First-principles data

tetragonal ordered Cs0.5Rb0.5CaSb in P4mm; MS0 (remark: doubtful); hole mass (harmonic mean over directions): 2.567 m_e
rhombohedral Ti2W5 in R-3m, Ta_W (next to 6 Ti and 8 W), 5% Ta; MS-B86bl; density of states within about 0.4 eV of the Fermi level: 0.861 states/eV per atom